1. Cs4Ag2F11 (space group P4mm): DFT (r2SCAN) (remark: the magnetic order is undecided) total magnetization 1.00 μB per formula unit
2. Cu16Hg7ReSi8Te24S8 (space group No. 8): DFT (r2SCAN) (remark: the magnetic order is undecided) total magnetization 0.00 μB per formula unit
3. erbium bismuth selenide (Er2BiSe) (space group No. 166): HISS (remark: another spin order may be lower) total magnetization 6.12 μB per formula unit
4. Heusler MnCo2Sn: TM total magnetization 5.02 μB per formula unit
5. MnCoSb2As2 (space group No. 6): DFT-PBE (remark: another spin order may be lower) total magnetization 2.04 μB per formula unit
6. mercury titanium telluride (Hg2TiTe4) (space group No. 82): r²SCAN+rVV10 total magnetization 0.00 μB per formula unit
7. rhombohedral Cr2Se3: DFT (r2SCAN) total magnetization 6.0 μB per formula unit
8. BaLaTiNbO6 (space group No. 215): DFT (r2SCAN) total magnetization 0.00 μB per formula unit
9. intermetallic NdIrInGa4 (space group No. 123): DFT (r2SCAN) (remark: another spin order may be lower) total magnetization 3.17 μB per formula unit
10. La2AgNiO5 (space group P4/mbm): DFT (r2SCAN) (remark: the magnetic order is undecided) total magnetization 1.00 μB per formula unit
11. Zr3Ge2AsSeS2 (space group No. 59): DFT (r2SCAN) total magnetization 0.00 μB per formula unit
12. strontium scandium oxide (Sr3Sc2O6) (space group No. 167): hybrid DFT (HSE06) total magnetization 0.00 μB per formula unit
13. magnesium manganese oxide (Mg5Mn2O8) (space group No. 71): DFT (r2SCAN) (remark: the magnetic order is undecided) total magnetization 0.00 μB per formula unit
14. barium indium neptunium oxide (Ba3In2NpO9) (space group No. 164): r²SCAN+U total magnetization 0.00 μB per formula unit
15. Fe5B2Ga (space group No. 140): DFT (r2SCAN) total magnetization 11.30 μB per formula unit
16. potassium thallium vanadium chloride (KTl2VCl5) (space group No. 71): r²SCAN+U+rVV10 total magnetization 0.00 μB per formula unit
17. Sc2SiTe (space group No. 166): DFT-PBEsol total magnetization 0.00 μB per formula unit
18. lithium titanium manganese oxide (Li4Ti3Mn5O16) (space group No. 8): PBE+U (remark: another spin order may be lower) total magnetization 19.01 μB per formula unit
19. Be2GeTe4 (space group No. 121): r²SCAN+rVV10 total magnetization 0.00 μB per formula unit
20. CsNa2YBi2 (space group P-3m1): DFT (r2SCAN) total magnetization 0.00 μB per formula unit
21. hexagonal Pd2Ge (space group No. 189): DFT (r2SCAN) total magnetization 0.00 μB per formula unit
22. CaLaCuGaO5 (space group Cm): r²SCAN+U total magnetization 0.00 μB per formula unit
23. K2PdH4 (space group I4/mmm): DFT (r2SCAN) total magnetization 0.00 μB per formula unit
24. lutetium magnesium chromium sulfide (Lu3Mg2CrS8) (space group No. 166): DFT (r2SCAN) total magnetization 0.00 μB per formula unit
25. Hf2Ir2CoNiAl2 (space group No. 115): DFT (r2SCAN) (remark: other calculations of this phase find no net moment) total magnetization 1.19 μB per formula unit
26. α-SnO (space group No. 129): r²SCAN+rVV10 total magnetization 0.00 μB per formula unit
27. BaLaMgRuO6 (space group No. 7): DFT (r2SCAN) total magnetization 0.00 μB per formula unit
28. Sr2CoZnO2Se2 (space group No. 156): DFT (LDA) (remark: other calculations of this phase find no net moment) total magnetization 2.89 μB per formula unit
29. Ni3Pt5Pd6Al2 (space group C2): HSEsol (remark: doubtful; another spin order may be lower) total magnetization 5.01 μB per formula unit
30. RbYS4 (space group P4/nbm): r²SCAN+rVV10 total magnetization 0.00 μB per formula unit
31. beryllium molybdenum oxide (BeMoO4) (space group No. 223): DFT (r2SCAN) total magnetization 0.00 μB per formula unit
32. Ca3(TeO3)2Br2 (space group No. 12): r²SCAN+rVV10 total magnetization 0.00 μB per formula unit